{"formula": "zirconium thallium carbide MAX phase", "xc": "r²SCAN", "pressure coefficient of the highest-frequency mode [cm-1/GPa]": 4.8, "mode Grüneisen parameter γ of the highest optical phonon": 1.05, "minimum mode Grüneisen parameter γ_min (ω ≥ 50 cm-1)": 0.98, "B [GPa]": 124}